1. Ba2 Cd1 O6 Te1 (R-3): r²SCAN electrons per atom (filled shells, Te 5p) 1.2, band centre from the valence band top (filled shells, Te 5p) -4.85 eV, electrons per atom (filled shells, O 2p) 5.2, band centre from the valence band top (filled shells, O 2p) -1.75 eV
2. Mo1 O12 Sr4 Ti3 (C2/m): r2SCAN+U electrons per atom (filled shells, Ti 3d) 1.9, band centre from the valence band top (filled shells, Ti 3d) -4.54 eV, electrons per atom (filled shells, Mo 4d) 3.7, band centre from the valence band top (filled shells, Mo 4d) -4.26 eV, electrons per atom (filled shells, O 2p) 5.1, band centre from the valence band top (filled shells, O 2p) -3.63 eV
3. Fe3 V1 (Fm-3m): r²SCAN electrons per atom (filled shells, V 3d) 3.9, band centre from the Fermi level (filled shells, V 3d) -2.54 eV, electrons per atom (filled shells, Fe 3d) 6.8, band centre from the Fermi level (filled shells, Fe 3d) -2.72 eV
4. Cs2NaAsF6 (Fm-3m): r²SCAN electrons per atom (filled shells, F 2p) 5.7, band centre from the valence band top (filled shells, F 2p) -3.27 eV
5. La2Ga3Al5 (P-4m2): r²SCAN electrons per atom (filled shells, Ga 4p) 2.2, band centre from the Fermi level (filled shells, Ga 4p) -3.62 eV, electrons per atom (filled shells, Al 3p) 2.0, band centre from the Fermi level (filled shells, Al 3p) -3.61 eV
6. CeOsSi3 (I4mm): r²SCAN electrons per atom (filled shells, Si 3p) 2.6, band centre from the Fermi level (filled shells, Si 3p) -3.77 eV
7. Ge2 K1 O6 Sc1 (C2/c): r²SCAN electrons per atom (filled shells, Ge 4p) 1.0, band centre from the valence band top (filled shells, Ge 4p) -3.75 eV, electrons per atom (filled shells, O 2p) 5.1, band centre from the valence band top (filled shells, O 2p) -1.95 eV
8. Be1 Cr1 Er3 S7 (P6_3): r²SCAN electrons per atom (filled shells, Er 5d) 1.8, electrons per atom (filled shells, Cr 3d) 4.8, band centre from the valence band top (filled shells, Cr 3d) -2.45 eV, electrons per atom (filled shells, S 3p) 4.7, band centre from the valence band top (filled shells, S 3p) -2.46 eV
9. Ag4 Al2 Zn1 (R-3m): r²SCAN electrons per atom (filled shells, Ag 4d) 9.8, band centre from the Fermi level (filled shells, Ag 4d) -5.58 eV, electrons per atom (filled shells, Zn 3d) 10, band centre from the Fermi level (filled shells, Zn 3d) -8.02 eV, electrons per atom (filled shells, Al 3p) 2.8, band centre from the Fermi level (filled shells, Al 3p) -3.37 eV
10. Ce4 O10 U1 (I4/m): r2SCAN+U electrons per atom (filled shells, U 5f) 2.4, band centre from the Fermi level (filled shells, U 5f) -2.88 eV, electrons per atom (filled shells, O 2p) 4.7, band centre from the Fermi level (filled shells, O 2p) -3.95 eV
11. Co2 Fe1 Rh1 Se6 (R3): r²SCAN electrons per atom (filled shells, Co 3d) 7.8, band centre from the Fermi level (filled shells, Co 3d) -1.90 eV, electrons per atom (filled shells, Fe 3d) 6.7, band centre from the Fermi level (filled shells, Fe 3d) -2.31 eV, electrons per atom (filled shells, Rh 4d) 8.0, band centre from the Fermi level (filled shells, Rh 4d) -2.96 eV
12. Ca1 Hf4 O12 Sr3 (Pm): r²SCAN electrons per atom (filled shells, Hf 5d) 1.8, band centre from the valence band top (filled shells, Hf 5d) -2.65 eV, electrons per atom (filled shells, O 2p) 5.1, band centre from the valence band top (filled shells, O 2p) -1.60 eV
13. B1 Ir1 Sr1 (Cmce): r²SCAN electrons per atom (filled shells, Ir 5d) 8.1, band centre from the Fermi level (filled shells, Ir 5d) -2.97 eV, electrons per atom (filled shells, B 2p) 2.6, band centre from the Fermi level (filled shells, B 2p) -3.36 eV
14. C8H10BaN4O8 (P-1): r2SCAN+rVV10 electrons per atom (filled shells, Ba 5p) 6.0, band centre from the valence band top (filled shells, Ba 5p) -10.94 eV, electrons per atom (filled shells, C 2p) 2.2, band centre from the valence band top (filled shells, C 2p) -5.99 eV, electrons per atom (filled shells, O 2p) 4.8, band centre from the valence band top (filled shells, O 2p) -3.73 eV
15. Pt5 Sc4 Ti1 (P4/mmm): r²SCAN electrons per atom (filled shells, Sc 3d) 1.8, band centre from the Fermi level (filled shells, Sc 3d) -3.08 eV, electrons per atom (filled shells, Ti 3d) 2.8, band centre from the Fermi level (filled shells, Ti 3d) -2.83 eV, electrons per atom (filled shells, Pt 5d) 9.0, band centre from the Fermi level (filled shells, Pt 5d) -3.94 eV
16. Eu1 I1 K2 O6 (Fm-3m): r²SCAN electrons per atom (filled shells, I 5p) 1.4, band centre from the valence band top (filled shells, I 5p) -6.06 eV, electrons per atom (filled shells, O 2p) 5.0, band centre from the valence band top (filled shells, O 2p) -2.16 eV